With r²SCAN+rVV10, we obtain for NaGeAsS4 [Cmcm] an enthalpy of formation of -0.47 eV atom⁻¹.
With DFT (r2SCAN), we obtain for Sr2Zn2As3 [C2/m] (at 300 K) a lattice thermal conductivity along the a axis of 1.9 W/(m·K), a κL along b of 2.9 W/(m·K) and a lattice thermal conductivity along [001] of 2.0 W/(m·K).
Calculations on Hf2Ni2Ir2ZnAl [P-4m2] with DFT (r2SCAN) yield a mean Bader charge on hafnium atoms of 1.71 e, a mean Bader charge on nickel atoms of -0.54 e, a mean Bader charge on iridium atoms of -2.22 e, a mean Bader charge on zinc atoms of 0.28 e and a mean Bader charge on aluminum atoms of 1.82 e.
Calculations on Ca8BiSb5 [I-4] with r²SCAN+rVV10 yield a mean Bader charge on calcium atoms of 1.38 e, a mean Bader charge on bismuth atoms of -1.70 e and a mean Bader charge on antimony atoms of -1.87 e.
Calculations on HfCuSn [P63mc] with DFT (r2SCAN) yield a worst-axis resistivity scaling figure of merit ρ0 × λ of 42.6 ×10⁻¹⁶ Ω m².
Calculations on Pb4Cu(SO4)2(OH)6 [P-1] with DFT (r2SCAN) yield a computed bandgap energy of 2.06 eV.
Calculations on ordered YGa0.75Al0.25 [Pmm2] with DFT (r2SCAN) yield an Al-site Vzz of 0.97 ×10²¹ V/m², a ηQ(Al) of 0.40, an abs(CQ) for Al of 3.44 MHz and a highest zero-field quadrupole resonance frequency of the Al nuclei of 1.00 MHz.
Calculations on TaAlAg4 [F-43m] with DFT (r2SCAN) yield a lowest q = 0 optical phonon frequency ν_opt (minus sign if imaginary) of -69.25 cm⁻¹.
With SevenNet-l3i5 (machine-learned potential), we obtain for Ag2PdS2 [Cmc21] (on the lattice of Na2PdS2) a lowest q = 0 optical phonon frequency ν_opt (minus sign if imaginary) of -31.38 cm⁻¹.
Calculations on ZnGa4Sn [C2/m] with DFT (r2SCAN) yield an unscreened plasma energy of the conduction electrons of 6.37 eV, a minimum unscreened plasma energy over polarizations of 5.51 eV, a first (lowest) plasmon energy of 13.33 eV, a Q_LSP (−ε′/ε″) at 633 nm of 1.2, a percentage of solar radiation absorbed by an opaque slab of 16 % and a luminous transmittance of a 10 nm thick film of 10 %.
With DFT (r2SCAN), we obtain for ScCoGa4 [Cmcm] a worst-axis resistivity scaling figure of merit ρ0 × λ of 31.5 ×10⁻¹⁶ Ω m².
With DFT (r2SCAN), we obtain for BaSrZn2In2 [P-3m1] a shortest Zn–In bond length of 2.83 Å, a shortest Sr–Zn bond length of 3.30 Å and a shortest Ba–In bond length of 3.72 Å.
Calculations on Mg5InGa2 [Imm2] with DFT (r2SCAN) yield a worst-axis resistivity scaling figure of merit ρ0 × λ of 15.9 ×10⁻¹⁶ Ω m².
Calculations on AgPtAuO4 [Imma] with DFT (r2SCAN) yield a CIELAB lightness of 58, an a* of 1, a b* coordinate in CIELAB colour space of -9 and a colour coordinate C* (CIELAB) of 9.
With DFT (r2SCAN), we obtain for Cu3NiTi8S16 [R3m] a mean Bader charge on copper atoms of 0.62 e, a mean Bader charge on nickel atoms of 0.55 e, a mean Bader charge on titanium atoms of 1.79 e and a mean Bader charge on sulfur atoms of -1.05 e.
With DFT (r2SCAN), we obtain for Sr2Cu4Ga3Ge [P-4m2] a mean Bader charge on strontium atoms of 1.38 e, a mean Bader charge on copper atoms of -0.43 e, a mean Bader charge on gallium atoms of -0.19 e and a mean Bader charge on germanium atoms of -0.45 e.
With DFT (PBEsol), we obtain for KNaAu2Te2 [P-3m1] an elastic modulus C44 of 8.94 GPa, an isotropic Poisson ratio (VRH) of 0.297, a vL (polycrystal) of 2.794 km s⁻¹, a polycrystalline transverse sound velocity of 1.500 km s⁻¹ and a Debye characteristic temperature from elastic data of 163.9 K.
With DFT (r2SCAN), we obtain for Ni3Pt [I4/mmm] a reflectivity for light of wavelength 450 nm of 69 %, a reflectivity for light of wavelength 550 nm of 69 %, a reflectivity for light of wavelength 633 nm of 70 % and a reflectivity for light of wavelength 650 nm of 70 %.
With DFT (r2SCAN), we obtain for imiterite (Ag2HgS2) [P21/c] an elastic stiffness constant C44 of 17.2 GPa, an elastic stiffness constant C55 of 11.1 GPa, an elastic stiffness constant C66 of 20.0 GPa, an elastic stiffness constant C15 of 5.6 GPa, an elastic stiffness constant C25 of -0.9 GPa and an elastic stiffness constant C35 of 10.4 GPa.
Calculations on YbPdAs [P-62m] (at 2 GPa) with TASK (remark: doubtful: the pseudopotential, basis or grid may have caused an error) yield a near-Fermi-level density of states (DOS, window half-width ≈ 0.2 eV) of 0.458 states/eV per atom.
Calculations on holes in MgB12C2 [C2/c] with r²SCAN + SOC yield a thermopower S with 1e+18 carriers/cm³ at 900 K of 739 μV K⁻¹, a thermopower S with 1e+19 carriers/cm³ at 900 K of 541 μV K⁻¹, a thermopower S with 1e+20 carriers/cm³ at 900 K of 344 μV K⁻¹ and a thermopower S with 1e+21 carriers/cm³ at 900 K of 159 μV K⁻¹.
With r²SCAN+rVV10, we obtain for the (001) face of NbNi4 [Imma] (12.2 Å film) a computed bandgap energy of 0.00 eV.
With DFT (r2SCAN), we obtain for Sc6P5 [C2/m] a B0 of 86 GPa.
With DFT (r2SCAN), we obtain for SrYMg4 [F-43m] an enthalpy of formation of -0.08 eV atom⁻¹.